When orthorhombic SnTiAgS4 (Imma, #74) is calculated with DFT-r2SCAN, the density of electronic states g(E) within roughly 0.4 eV on either side of the Fermi level is 0.306 states/eV per atom.
When C_N (site 1 of 4) in rhombohedral Ti4Hf3N7 (R-3m, #166) (C doping level: 14.3%) is calculated with DFT-PBEsol, the density of electronic states g(E) within roughly 0.4 eV on either side of the Fermi level is 0.340 states/eV per atom.
We ran vdW-DF on neutral V_S (site 7 of 7) in trigonal Mo2Nb2S7Se (P3m1, #156) (36-atom host supercell) and found that its density of electronic states g(E) within roughly 0.4 eV on either side of the Fermi level is 0.384 states/eV per atom.
We ran rVV10 on Te substituting for Se in La3BiSe2 (P-3m1) (1 in 8) and found that its density of electronic states g(E) within roughly 0.4 eV on either side of the Fermi level is 0.553 states/eV per atom.
We ran DFT-PBEsol on Cd_In in cubic InCu6O8 (Fm-3m, #225) (1 of 4 replaced) and found that its density of electronic states g(E) within roughly 0.4 eV on either side of the Fermi level is 0.459 states/eV per atom.
We ran DFT-PBEsol on Rh2ZnPdBi8 (Cmmm) and found that its density of electronic states g(E) within roughly 0.4 eV on either side of the Fermi level is 0.415 states/eV per atom and its energy relative to the ordered I4/mmm structure is 4.121 meV atom⁻¹.
We ran DFT-PBEsol on neutral Zn_i in orthorhombic ZnAu3Y4 (Pmm2, #25) (32-atom host supercell) and found that its density of electronic states g(E) within roughly 0.4 eV on either side of the Fermi level is 0.787 states/eV per atom.
When Mo substituting for Ir in A15 Ti3Ir (Pm-3n) (1 in 8) is calculated with MS1, the density of electronic states g(E) within roughly 0.4 eV on either side of the Fermi level is 1.304 states/eV per atom.
We ran SCAN+rVV10 on tetragonal Al2Ni4Ru2C (P4/mmm, #123) and found that its density of electronic states g(E) within roughly 0.4 eV on either side of the Fermi level is 0.697 states/eV per atom.
When trigonal Sn5Si10C (P3m1, #156) is calculated with optB88-vdW, the density of electronic states g(E) within roughly 0.4 eV on either side of the Fermi level is 0.164 states/eV per atom.
We ran N12 on hexagonal InPt2Ca (P63/mmc, #194) and found that its density of electronic states g(E) within roughly 0.4 eV on either side of the Fermi level is 0.417 states/eV per atom.
When Zn_Si in tetragonal Hf2Si (I4/mcm, #140) (1 of 8 replaced) is calculated with r2SCAN+SOC, the density of electronic states g(E) within roughly 0.4 eV on either side of the Fermi level is 0.551 states/eV per atom.
When monoclinic Ta2CSeS (Cm, #8) is calculated with r2SCAN+D3(BJ), the density of electronic states g(E) within roughly 0.4 eV on either side of the Fermi level is 0.216 states/eV per atom and the highest Γ-point phonon frequency of the simulation cell is 634.1 cm^-1.
When monoclinic Zn3Sn3SeTe5 (P2/m, #10) is calculated with DFT-r2SCAN, the density of electronic states g(E) within roughly 0.4 eV on either side of the Fermi level is 0.237 states/eV per atom.
We ran SG4 on rhombohedral Ir16SiO31 (R3, #146) and found that its density of electronic states g(E) within roughly 0.4 eV on either side of the Fermi level is 0.591 states/eV per atom.
When LaNb26C27 (Fm-3m) is calculated with DFT-r2SCAN, the density of electronic states g(E) within roughly 0.4 eV on either side of the Fermi level is 0.355 states/eV per atom.
We ran GAM on neutral Mn_Zr in orthorhombic ZrMnCuS4 (Imma, #74) (28-atom host supercell) and found that its density of electronic states g(E) within roughly 0.4 eV on either side of the Fermi level is 0.362 states/eV per atom, its spin polarisation of the electronic states near the Fermi level is 89.96 %, its net spin magnetization integrated over the cell is 19 μB and its highest spin magnetic moment among all atomic sites is 4.028 μB.
We ran HISS on tetragonal BiLa14Mg (P4/mmm, #123) and found that its density of electronic states g(E) within roughly 0.4 eV on either side of the Fermi level is 1.093 states/eV per atom.
We ran DFT-r2SCAN on neutral V_Sn in hexagonal SnCa3 (P63/mmc, #194) (24-atom host supercell) and found that its density of electronic states g(E) within roughly 0.4 eV on either side of the Fermi level is 0.615 states/eV per atom.
When neutral V_Y in cubic YBaB12 (Fm-3m, #225) (56-atom host supercell) is calculated with r2SCAN+D3(BJ), the density of electronic states g(E) within roughly 0.4 eV on either side of the Fermi level is 0.049 states/eV per atom.
When tetragonal BaSb4O6 (P4/mmm, #123) (in the unit cell of BaV4O6) is calculated with SCAN+rVV10, the density of electronic states g(E) within roughly 0.4 eV on either side of the Fermi level is 0.174 states/eV per atom.
When CuAgSi4Sb6 (Cm) is calculated with DFT-r2SCAN, the density of electronic states g(E) within roughly 0.4 eV on either side of the Fermi level is 0.163 states/eV per atom.
We ran DFT-HSE06 on tetragonal InAlPt6 (I4/mmm, #139) and found that its density of electronic states g(E) within roughly 0.4 eV on either side of the Fermi level is 0.517 states/eV per atom.
We ran DFT-HSE06 on neutral V_Pd in orthorhombic Cu3PdLa2 (Fmmm, #69) (36-atom host supercell) and found that its density of electronic states g(E) within roughly 0.4 eV on either side of the Fermi level is 0.520 states/eV per atom.